With r2SCAN+U, we obtain for Ag3NpF8 [I4/mmm] a free-carrier plasma energy without interband screening of 0.89 eV, a lowest unscreened intraband plasma energy over electric-field directions of 0.31 eV, an energy of the lowest plasmon mode of 1.01 eV, a width of the transparent region above the plasmon frequency of 5.28 eV, a solar absorptance α_s (opaque) of 87 % and a visible light transmission (VLT) through a 10 nm film of 97 %.
Calculations on Rb3Cu8S6 [#12] with DFT-r2SCAN yield a free-carrier plasma energy without interband screening of 1.47 eV, a lowest unscreened intraband plasma energy over electric-field directions of 0.46 eV, an energy of the lowest plasmon mode of 12.73 eV, a solar absorptance α_s (opaque) of 79 %, a visible light transmission (VLT) through a 10 nm film of 74 % and a spectral width of the hyperbolic regime of 0.36 eV.